Computed values

Ru4GeAs3 in R3 by r2SCAN => unit cell volume (hexagonal axes) 373.0 Å³, number of atoms in the cell 24
MoGa in P2<sub>1</sub>3 by PET-MAD-S 1.6 (machine-learned potential) => unit cell volume 121.9 Å³, number of formula units Z 4
SrCu<sub>2</sub>GeP in I4mm by LDA => unit cell volume 164.7 Å³, number of atoms in the cell 10
La<sub>3</sub>Ce<sub>4</sub>O<sub>10</sub>Te<sub>2</sub> in I4mm by PBE => unit cell volume (38 atoms) 686.3 Å³
rocksalt ZrN by r2SCAN => unit cell volume 96.53 Å³, number of atoms in the cell 8
LiSrYS<sub>3</sub> in C2/m by r2SCAN => unit cell volume 542.4 Å³, number of atoms in the cell 24
PdTe in Fm-3m by HSEsol => unit cell volume (8 atoms) 165.0 Å³
ThCoGe in Pnma by r2SCAN => unit cell volume (Z = 4) 230.2 Å³, volume per atom 19.18 Å³